{"compound": "TaNO", "space_group": "C2/m", "method": "SevenNet-0 (machine-learned potential)", "volume of the conventional unit cell [Å³]": 330.6, "number of atoms in the cell": 24, "volume per atom [Å³]": 13.77}
{"compound": "Heusler Ni2MnIn", "method": "PBEsol", "cell volume (Z = 4) [Å³]": 211.2}
{"compound": "Zr2Sn", "space_group": "I4/mcm", "method": "PET-MAD-S 1.6 (machine-learned potential)", "volume of the unit cell [Å³]": 275.6, "number of atoms in the cell": 12}
{"compound": "SnMoO5", "space_group": "Amm2", "method": "MACE-MPA-0 (machine-learned potential)", "unit cell volume (Z = 2) [Å³]": 201.7}
{"compound": "tetragonal YBiAl2O6", "space_group": "I-42m", "method": "MACE-MPA-0 (machine-learned potential)", "unit-cell volume (20 atoms) [Å³]": 215.5}
{"compound": "rhombohedral CaMg2Ni7B2", "space_group": "R-3m", "method": "r2SCAN", "conventional cell volume (hexagonal axes, 36 atoms) [Å³]": 435.6}
{"compound": "tetragonal CuAgCdSnS4", "space_group": "I-4", "method": "vdW-DF-cx", "cell volume [Å³]": 362.9, "number of formula units Z": 2}
{"compound": "monoclinic MgBe3H4F4", "space_group": "C2", "method": "r2SCAN", "cell volume V (24 atoms) [Å³]": 287.9}
{"compound": "Ta4CuAl3", "space_group": "P3m1", "method": "r2SCAN+SOC", "volume of the conventional unit cell (Z = 1) [Å³]": 133.0}
{"compound": "rhombohedral LiAgFeNi3O8", "space_group": "R3m", "method": "PET-OMat-S (machine-learned potential)", "unit cell volume (hexagonal axes) [Å³]": 454.9, "number of formula units Z": 3}
{"compound": "rhombohedral Hf2Co17", "space_group": "R-3m", "method": "r2SCAN", "unit cell volume (hexagonal axes) [Å³]": 680.0, "number of atoms in the cell": 57, "volume per atom [Å³]": 11.93}
{"compound": "orthorhombic YCr5Fe7", "space_group": "Imm2", "method": "PBEsol", "unit-cell volume (26 atoms) [Å³]": 308.4, "volume per atom [Å³]": 11.86}